Calculations on NbFe4As2 (space group P42/mnm) with r²SCAN yield a magnetic moment of 9.73 μB/formula unit.
Calculations on Pd3Mn2Mg (space group C2/m) with r²SCAN yield a magnetic moment of 0.00 μB per formula unit.
With r²SCAN, we obtain for Ta6B4C5 (space group C2/m) a total magnetic moment of 0.00 μB per formula unit.
With r²SCAN, we obtain for ScGeO3 (space group P-31m) a magnetic moment of 0.00 μB/formula unit.
With r2SCAN+rVV10, we obtain for In4As3Te (space group I-42m) a magnetic moment of 0.00 μB per formula unit.
Calculations on FeNi4In5 (space group P4/mmm) with r²SCAN (remark: another spin order may be lower) yield a magnetic moment of 2.36 μB per formula unit.
With r²SCAN, we obtain for LiZrPb (space group P63/mmc) a magnetic moment per formula unit of 0.00 μB.
Calculations on AgCaCl3 (space group R-3c) with r2SCAN+rVV10 yield a magnetic moment of 0.00 μB/formula unit.